Calculated properties

We ran r2SCAN and PBEsol+U on CuCeS₂ (No. 14) and found that its wavenumber of the most intense infrared band is 188 cm-1, its IR intensity of the most intense mode is 463 km/mol, its total infrared intensity is 1769 km/mol and its highest polar LO phonon frequency is 307 cm-1.